Computed values

According to r²SCAN, CaCdB₂O₅ (#7) has a cell volume (Z = 2) of 207.5 Å³.
According to MACE-MPA-0 (machine-learned potential), ordered Ba₀.₂₅Sr₀.₇₅O (#65) has a cell volume of 298.0 Å³ and a number of atoms in the cell of 16.